{"formula": "ZnPd6Hf", "sg": "#123", "case": "+1.5% biaxial strain parallel to (001)", "xc": "HSE06", "remark": "without LO-TO splitting", "top optical phonon [cm-1]": 204}
{"formula": "InCdAsS", "sg": "#160", "case": "lattice parameters set to CdInPS values", "xc": "PBEsol", "lowest optical phonon at the zone centre (negative if imaginary) [cm⁻¹]": 33.45}
{"formula": "Ca3BaO4", "sg": "#65", "xc": "TPSS", "remark": "doubtful: it includes the strain energy of another functional's geometry", "energy of formation [eV/atom]": -2.8}
{"formula": "ScTiCu4GaAl", "sg": "P4/mmm", "xc": "r²SCAN", "field gradient Vzz (Ga) [×10²¹ V/m²]": -0.33, "field gradient's asymmetry (Ga)": 0.00, "quadrupole coupling size (Ga) [MHz]": 1.37, "highest NQR line (Ga) [MHz]": 0.684, "field gradient Vzz (Al) [×10²¹ V/m²]": -0.12, "field gradient's asymmetry (Al)": 0.00}
{"formula": "PtNiF6", "sg": "#148", "expt.": "saturation moment per atom 0.136 μB (LiSbF6 type, 4.2 K, magnetization vs 1/H)", "xc": "r2SCAN+U", "net moment [μB/atom]": 0.2}
{"formula": "Ti2TaSi4Ge2", "sg": "C2", "xc": "PET-OMAD-S (machine-learned potential)", "volume [Å³/atom]": 14}
{"formula": "Zn4Si10O23F2", "sg": "#5", "xc": "r²SCAN", "electronic permittivity": 2.35, "lowest optical vibration at Γ [cm⁻¹]": 40, "highest vibration at Γ, with the longitudinal shift [cm⁻¹]": 1241}
{"formula": "ScGe", "sg": "Cmcm", "xc": "r²SCAN", "electron phonon coupling lambda": 0.27, "three lowest branches share of lambda [%]": 35, "superconducting temperature [K]": 0.00, "superconducting temperature anisotropic [K]": 0.00, "Sommerfeld coefficient with phonon enhancement [mJ/(K² mol of formula units)]": 2.8, "states of both spins at Fermi level [per eV per atom]": 0.47}